Crystal, Symmetry, Functional, Remark, Result
Y2Ni5B4, "C2/m, #12", DFT (r2SCAN), -, cell volume (Z = 2) 259.2 Å³
Ag2InGaTe4, "Aem2, #39", DFT (PBE), -, volume of the conventional unit cell 1073 Å³; number of atoms in the cell 32
YTiPd6, Pmm2, SevenNet-l3i5 (machine-learned potential), -, cell volume V (Z = 1) 133.3 Å³
Rh3Ge2Se2, "R-3m, #166", DFT (r2SCAN), -, "cell volume (hexagonal axes, Z = 3) 358.1 Å³; volume per atom 17.05 Å³"
GaSc4InN6, "P3m1, #156", DFT (r2SCAN), -, cell volume 135.0 Å³; number of atoms in the cell 12; volume per atom 11.25 Å³
SrLaAgSn, "F-43m, #216", hybrid DFT (HSE06), -, unit cell volume 488.3 Å³; number of atoms in the cell 16; volume per atom 30.52 Å³
Sc4Mg3Sn, R-3m, DFT (r2SCAN), -, "unit cell volume (hexagonal axes, 24 atoms) 543.1 Å³"
KNaTiO3, "C2/c, #15", AM05, -, cell volume (Z = 4) 348.4 Å³
AlAsO4, "F-43m, #216", hybrid DFT (HSE06), doubtful: two programs disagree under PBEsol, unit cell volume (Z = 4) 477.8 Å³
Sn4Se3S, "Pm-3m, #221", PET-OMat-S (machine-learned potential), -, volume of the conventional unit cell 216.7 Å³; number of atoms in the cell 8; volume per atom 27.09 Å³
ZnBe2N2, "P-4m2, #115", r2SCANh, -, unit cell volume (5 atoms) 41.75 Å³
KInO2, "Pna2_1, #33", TM, -, cell volume 271.7 Å³; number of atoms in the cell 16